First-principles data

crystal	space group	theory	result
BaSiN₂	Cmce	Boltzmann equation in the hybrid HSE06	share of the lattice thermal conductivity that is tunnelling between modes at 300 K by the Boltzmann equation in HSE06 3.71 %; ratio of the best direction's lattice thermal conductivity to the worst's at 300 K by the Boltzmann equation in HSE06 2.79; lattice thermal conductivity in its worst direction at 300 K by the Boltzmann equation in HSE06 3.14 W/(m K); mean width of the phonons, as a share of their frequency, in HSE06 at 300 K 1.4 %; mean lattice thermal conductivity in HSE06 at 300 K 6.76 W/(m K)
CaAlO(BO₃)	Ccc2	Boltzmann equation in the hybrid HSE06	share of the lattice thermal conductivity that is tunnelling between modes at 300 K by the Boltzmann equation in HSE06 12.77 %; ratio of the best direction's lattice thermal conductivity to the worst's at 300 K by the Boltzmann equation in HSE06 1.54; lattice thermal conductivity in its worst direction at 300 K by the Boltzmann equation in HSE06 2.97 W/(m K); mean width of the phonons, as a share of their frequency, in HSE06 at 300 K 2.1 %; mean lattice thermal conductivity in HSE06 at 300 K 3.75 W/(m K)
Ca₃VN₃	Cmcm	Boltzmann equation in the hybrid HSE06	share of the lattice thermal conductivity that is tunnelling between modes at 300 K by the Boltzmann equation in HSE06 5.58 %; ratio of the best direction's lattice thermal conductivity to the worst's at 300 K by the Boltzmann equation in HSE06 1.46; lattice thermal conductivity in its worst direction at 300 K by the Boltzmann equation in HSE06 6.21 W/(m K); mean width of the phonons, as a share of their frequency, at 300 K by the Boltzmann equation in HSE06 1.54 %; mean lattice thermal conductivity in HSE06 at 300 K 7.66 W/(m K)
BaNb₂O₆	Pbam	Boltzmann equation in the hybrid HSE06	share of the lattice thermal conductivity that is tunnelling between modes at 300 K by the Boltzmann equation in HSE06 21.16 %; ratio of the best direction's lattice thermal conductivity to the worst's at 300 K by the Boltzmann equation in HSE06 3.92; lattice thermal conductivity in its worst direction at 300 K by the Boltzmann equation in HSE06 1.61 W/(m K); mean width of the phonons, as a share of their frequency, at 300 K by the Boltzmann equation in HSE06 4.39 %; mean lattice thermal conductivity in HSE06 at 300 K 3.22 W/(m K)